Calculated properties

Within r2SCAN meta-GGA, BaCaPd2O5 in P21 is found to have a formation energy of -1.70 eV/atom.

Within HSE06 + SOC, electrons in Ag2BeSiTe4 in I-4 is found to have a highest power factor over relaxation time (300 K) of 5.1 ×10¹⁰ W/(m K² s), a highest power factor over relaxation time (600 K) of 16 ×10¹⁰ W/(m K² s) and a highest power factor over relaxation time (900 K) of 28 ×10¹⁰ W/(m K² s).

Within GGA-PBEsol, WCo4Al in F-43m is found to have a formation energy of -0.09 eV/atom.

Within HSE06 hybrid DFT, yttrium replacing lanthanum adjacent to yttrium replacing lanthanum in hexagonal lanthana in P-3m1 is found to have a net spin moment (charge +1) of 1 μB, a net spin moment (charge 0) of 0 μB and a net spin moment (charge -1) of 1 μB.

Within r2SCAN meta-GGA, D022 tantalum trialuminide (+0.75% shear strain between [100] and [001]) is found to have a lowest optical phonon at the zone centre (negative if imaginary) of 164.7 cm⁻¹.

Within r2SCAN meta-GGA, CaTi2S4 in C2/m is found to have a site moments (Ti) of 0.74 μB.

Within r2SCAN shifted to the HSE06 gap, MgTeO4 in P2/c is found to have an onset of direct absorption at 1 per μm of 3.81 eV, a computed onset above band gap of 0.20 eV, an onset of direct absorption at 10 per μm of 4.72 eV, a direct absorption at 589 nm of 0.00 per μm and an efficiency of an ideal solar cell 0.5 μm thick by direct absorption of 0.3 %.

Within r2SCAN meta-GGA, La4RuPt in C2/c is found to have a plasma frequency of 2.89 eV, a rms Fermi velocity of 3.30 ×10⁵ m/s, a resistivity times mean free path of 20.5 ×10⁻¹⁶ Ω m², a lowest plasma frequency of 2.18 eV, a highest plasma frequency of 3.26 eV and a resistivity times mean free path along best axis of 17.0 ×10⁻¹⁶ Ω m².

Within PBE0, Ge on Al's site next to Si on Al's site in α-Al2O3 in R-3c is found to have a binding energy (positive if they attract) (Ge_Al(+1) + Si_Al(+1) → Ge_Al–Si_Al(+2)) of -0.42 eV, a binding energy (positive if they attract) (Ge_Al(-1) + Si_Al(+1) → Ge_Al–Si_Al(0)) of 0.57 eV and a binding energy (positive if they attract) (Ge_Al(-1) + Si_Al(-1) → Ge_Al–Si_Al(-2)) of 1.33 eV.

Within r2SCAN meta-GGA, YScRuSi2 in I-4m2 is found to have an elastic constant (C11) of 161 GPa, an elastic constant (C12) of 121 GPa, an elastic constant (C13) of 82.2 GPa, an elastic constant (C33) of 248 GPa, an elastic constant (C44) of 77.0 GPa and an elastic constant (C66) of 61.4 GPa.

Germanium replacing yttrium in amorphous Y2O3 was studied in HSE06 hybrid DFT (remark: this method missed its lab check; a learned potential made the glass), where its standard deviation over sites of the vertical level above valence band (charge 0 to +1) equals 0.44 eV, its standard deviation over sites of the vertical level above valence band (charge 0 to -1) equals 0.35 eV and its standard deviation over sites of the vertical level above valence band (charge -1 to 0) equals 0.30 eV.

La2Cu5Zn12 in R-3m was studied in r2SCAN meta-GGA, where its states at the Fermi level per eV per atom of its element (La 5d) equals 1.25, its states at the Fermi level per eV per atom of its element (La 4f) equals 0.11, its states at the Fermi level per eV per atom of its element (Cu 3d) equals 0.098 and its states at the Fermi level per eV per atom of its element (Zn 3d) equals 0.010.